DFT results

Bi2Sb2Te in #166 was studied in r2SCAN+rVV10, where its cell volume (hexagonal axes) equals 476.1 Å³ and its number of formula units Z equals 3.